DFT results

DFT-r2SCAN run on MgIrZn (Imma) finished: Vzz(Mg) = 0.90 ×10²¹ V/m², Mg-site field-gradient asymmetry parameter = 0.68, magnitude of the Mg quadrupole coupling constant = 4.31 MHz, highest Mg NQR frequency = 1.20 MHz, Vzz(Zn) = -11.3 ×10²¹ V/m², Zn-site field-gradient asymmetry parameter = 0.92
DFT-HSE06 run on MgCrP₄O₁₂ (C2/c) finished: highest Cr on-site moment magnitude within atom-centered spheres = 3.17 Bohr magnetons
r2SCAN with HSE06 band edges run on wurtzite GaN, native gallium interstitial, growth conditions most conducive to defect formation (remark: further charges may be stable) finished: formation energy in the +2 charge state with the Fermi level at the valence band maximum = 3.10 eV, formation energy in the +1 charge state with the Fermi level at the valence band maximum = 5.40 eV
r2SCAN+rVV10 run on C11H12Cl2 (P-1) finished: C44 = 6.5 GPa, C55 = 4.7 GPa, C66 = 7.0 GPa, C14 = -1.0 GPa, C15 = 0.9 GPa, C16 = -1.8 GPa
r2SCAN+rVV10 run on RuSb4 (C2/c) finished: Ru 4d PDOS at EF (states/eV/Ru atom) = 0.063, Sb 5s PDOS at EF (states/eV/Sb atom) = 0.006, Sb 5p PDOS at EF (states/eV/Sb atom) = 0.018
r2SCAN+rVV10 run on a-Te₅₈As₄₂ (remark: a learned potential made the glass; this method failed its lab check; its conductivities tend to be low) finished: Allen-Feldman thermal conductivity at 600 K = 0.133 W m⁻¹ K⁻¹
PET-OMat-S (machine-learned potential) run on Co2Ag3Al3 (Cm) finished: mean atomic volume = 15 A^3/atom
DFT-HSE06 run on Cu₂RhSe₄ (0 0 1) surface (P2/m), 5.7-Å-thick slab finished: vacuum work function = 5.5 eV
MACE-MPA-0 (machine-learned potential) run on Ba2SnTiO6 (P4/mmm), started as P4/mmm finished: ΔHf = -2.8 eV atom⁻¹
DFT (LDA) run on Na₄Li₂PSb (Amm2) finished: hole effective mass mh* harmonically averaged over directions = 0.594 m_e
DFT-HSE06 run on Au2Cu2In (C2/m) finished: near-Fermi-level density of states (DOS, window half-width ≈ 0.2 eV) = 0.244 states/eV per atom
DFT-r2SCAN run on La₂CoCuZn (P2₁/m) finished: Fermi-level density of states = 0.69 per eV per atom
DFT-r2SCAN run on CuZn2AlS4 (I-42m) finished: maximum squared thickness-shear coupling factor = 0.7 %, maximum effective transverse piezoelectric stress constant of a clamped thin film = 0.16 C m⁻², maximum thin-film energy harvesting figure of merit = 0.3 GPa
DFT-r2SCAN run on Ca₄RhO₆ (R3̄c), at 300 kelvin finished: median mean free path of heat carriers = 17 nm, median speed of heat-carrying phonons = 3.5 km/s, median phonon scattering time for heat-carrying modes = 4.1 ps
DFT-r2SCAN run on BiGaTeO₆ (P312) finished: average self-force constant of Bi = 140 N/m, average self-force constant of Ga = 281 N/m, average self-force constant of Te = 730 N/m, average self-force constant of O = 218 N/m
DFT-r2SCAN run on YBS₃O₁₂ (C2/c) finished: distance between the nearest sulfur and oxygen atoms = 1.44 angstrom, distance between the nearest boron and oxygen atoms = 1.45 angstrom, distance between the nearest yttrium and oxygen atoms = 2.25 angstrom
WC run on K₂Au₂SeS (Pmc2₁) (remark: doubtful: it includes the strain energy of another functional's geometry) finished: mixing enthalpy with respect to Pnma KAuS and Pnma KAuSe = 1.474 meV per atom
DFT-r2SCAN run on chalcopyrite AgGaSe₂ finished: largest ωLO among the polar modes = 263 1/cm
DFT-HSE06 run on beta-Si₃N₄ (P6₃/m), silicon antisite on the nitrogen site paired with an interstitial oxygen atom (remark: Si_N–O_i(+3) can rearrange into a lower defect; the host may rearrange around Si_N–O_i(+3); Si_N–O_i can rearrange into a lower defect) finished: spin magnetic moment in the +3 charge state = 0 Bohr magnetons
r2SCANh run on SrZr₅O₁₁ (P2₁/c) finished: calculated band-gap energy = 5.8 eV
PBEsol+DMFT run on TiSnPtSe₆ (P312) finished: calculated band-gap energy = 0.3 eV
r2SCAN+rVV10 and r2SCAN run on AgInGa₄Te₈ (C2) (remark: signs depend on the cell's orientation) finished: piezoelectric charge constant (d14) = 0.3 pC/N, piezoelectric charge constant (d16) = 2.0 pC/N, piezoelectric charge constant (d21) = 2.5 pC/N, piezoelectric charge constant (d22) = -1.1 pC/N, piezoelectric charge constant (d23) = -1.5 pC/N, piezoelectric charge constant (d25) = 1.0 pC/N
r2SCAN+U run on Ca₃Fe₂Si₄O₁₄ (C2/c) finished: magnetization M = 0.0 μB/atom
DFT-r2SCAN run on La₂Pd₂SiAs (P6̄m2) finished: ε″ (interband, 0.5 eV) = 26, ε″ (interband, 0.75 eV) = 28, ε″ (interband, 1 eV) = 27, ε″ (interband, 1.25 eV) = 22, ε″ (interband, 1.5 eV) = 17, ε″ (interband, 2 eV) = 11
r2SCAN+rVV10 run on Ag₃SnCl₇ (Cm) finished: mean Bader basin volume V_Bader of Ag = 21.5 Å3, mean Bader basin volume V_Bader of Sn = 12.7 Å3, mean Bader basin volume V_Bader of Cl = 26.5 Å3
DFT-r2SCAN run on Sr2PdHfO6 (P21/c) finished: rms atomic displacement of strontium per Cartesian direction at 0 K = 0.041 angstrom, rms atomic displacement of palladium per Cartesian direction at 0 K = 0.027 angstrom, rms atomic displacement of hafnium per Cartesian direction at 0 K = 0.027 angstrom, rms atomic displacement of oxygen per Cartesian direction at 0 K = 0.058 angstrom
DFT-HSE06 run on NiGa₂O₄ (Imma) finished: optical permittivity ε_opt = 3.90, refr. index = 1.97, birefringence = 0.016, electronic zero-frequency reflectivity R(0) = 0.107, electronic part of the polarisability (αel) = 8.28 Å³ per formula unit
DFT-r2SCAN run on SiGe(001) contacted by CaAl₂ finished: interface energy per unit area = 0.49 J/m²
DFT-r2SCAN run on TiNbCu4Al2 (Pmm2) finished: electron-phonon coupling strength λ = 0.367, electronic mean free path at T = 300 K = 3.583 nm
r2SCAN + spin-orbit coupling run on Y₃Co₁₁B₄ (P6/mmm) finished: spin magnetisation = 0.58 T [experimental value: saturation moment per atom = 0.24 μB (Ce3Co11B4 type, 4.2 K, mean moment per Co atom)]
DFT-r2SCAN run on Au₄ZnIn (Imma) finished: lightness (L*) = 90, CIELAB a* (+ red, − green) = 4, b* (CIELAB color) = 8, C* value in CIELAB color space = 9
DFT-r2SCAN run on Ti₂VNi₁₂Al (P6̄m2) finished: hyperbolic spectral bandwidth Δ(ħω) = 0.00 eV, mean ε2 over 800–2500 nm (interband only, no Drude term) = 49